First-principles data

1. CsCoMo2O8 in P-1: r2SCAN total magnetic moment per formula unit 0.00 μB